Calculated properties

SevenNet-l3i5+D3(BJ) (machine-learned potential) run on ZrGeSi4N8 [Pm] finished: unit cell volume (Z = 1) = 166.0 Å³, volume per atom = 11.86 Å³
DFT-PBEsol run on ordered Mg0.25Cd0.5Zn0.25O [No. 156] finished: unit cell volume (8 atoms) = 112.0 Å³
DFT-r2SCAN run on MgTiIrGa [F-43m] finished: unit cell volume (Z = 4) = 238.5 Å³
PBE+U run on high-temperature clinopyroxene LiCrSi2O6 finished: unit cell volume = 426.0 Å³, number of atoms in the cell = 40, volume per atom = 10.65 Å³
r²SCAN+rVV10 run on rubidium lithium hafnium telluride (Rb3LiHf11Te24) [No. 2] finished: unit cell volume (Z = 2) = 2657 Å³
DFT (LDA) run on wurtzite AlP [P63mc] finished: unit cell volume (4 atoms) = 80.63 Å³
DFT-r2SCAN run on copper hafnium oxide (CuHf6O13) [No. 2] finished: unit cell volume (Z = 2) = 460.4 Å³, volume per atom = 11.51 Å³
DFT-r2SCAN run on Ca-Pt-Ga-Sn compound Ca2Pt2Ga3Sn [No. 8] finished: unit cell volume (Z = 2) = 318.9 Å³
DFT-r2SCAN run on TiMoCN [No. 25] finished: unit cell volume (4 atoms) = 40.70 Å³
DFT-PBEsol run on Mg3DyY2ZnSi2 [No. 38] finished: unit cell volume = 379.4 Å³, number of formula units Z = 2, volume per atom = 21.08 Å³
DFT (LDA) run on Mg-Pd-Ga compound MgPd2Ga [No. 123] finished: unit cell volume (4 atoms) = 57.10 Å³
PET-OMAD-S (machine-learned potential) run on tantalum tungsten nitride (TaWN) [No. 129] finished: unit cell volume (Z = 2) = 73.62 Å³
DFT-r2SCAN run on barium aluminum niobium oxide (BaAl2NbO6) [No. 121] finished: unit cell volume = 211.4 Å³, number of formula units Z = 2
DFT-HSE06 run on Ru-Rh-Pt compound Ru3RhPt2 [No. 156] finished: unit cell volume = 83.69 Å³, number of formula units Z = 1
DFT-r2SCAN run on lanthanum vanadium nitride (La3V2N6) [No. 139] finished: unit cell volume = 304.3 Å³, number of formula units Z = 2
DFT-r2SCAN run on Ta-Nb-Au compound TaNbAu3 [No. 63] finished: unit cell volume = 348.2 Å³, number of atoms in the cell = 20
DFT-r2SCAN run on aluminum tin tantalum oxide (AlSnTaO6) [No. 163] finished: unit cell volume (Z = 2) = 192.6 Å³, volume per atom = 10.70 Å³
r²SCAN+rVV10 run on Bi7VSb24Se48 [Cm] finished: unit cell volume (160 atoms) = 4525 Å³, volume per atom = 28.28 Å³
EAM (force field) run on Co-Ni-Cu compound CoNiCu [No. 156] finished: unit cell volume (Z = 1) = 33.78 Å³, volume per atom = 11.26 Å³
DFT-PBEsol run on cadmium germanium arsenide (CdGeAs2) [No. 115] finished: unit cell volume = 100.9 Å³, number of formula units Z = 1, volume per atom = 25.22 Å³
optPBE-vdW run on Nb4Si3GeSe4 [I-42m] finished: unit cell volume (24 atoms) = 465.9 Å³
DFT (LDA) run on WReSe4 [P-6m2] finished: unit cell volume = 115.5 Å³, number of formula units Z = 1
r²SCAN+rVV10 run on barium gallium oxide (Ba3Ga4O9) [No. 2] finished: unit cell volume = 528.3 Å³, number of formula units Z = 2, volume per atom = 16.51 Å³
DFT-PBE run on SnO2 [C2/c] finished: unit cell volume = 414.1 Å³, number of formula units Z = 8